Computed values

[HSE06+D3] CsS2Sb [P21/c]: calculated band gap = 2.66 eV